Calculated properties

formula	space group	functional	result
Zr2Gd2O7	P21/c	r²SCAN shifted to the HSE06 gap	long-wavelength index of refraction 2.03; ε_inf 4.12; refractive index at 589 nm 2.07; Δn (long-wavelength limit) 0.032; birefringence value (Δn) at λ = 589 nm 0.034; Abbe no. 40
Bi2Ca2Ba2S	I4/mmm	r²SCAN+rVV10 shifted to the HSE06 gap	long-wavelength index of refraction 3.06; ε_inf 9.35; refractive index at 589 nm 3.93; Δn (long-wavelength limit) 0.184; birefringence value (Δn) at λ = 589 nm 0.162; direct absorption edge (α = 1 μm⁻¹) 1.02 eV